Calculated properties

the study of adsorption in BEEF-vdW (on RPBE's structures) predicts that the Cu8Al (301) surface (#139) has a BEEF-vdW ensemble uncertainty in the S adsorption energy of 0.14 eV.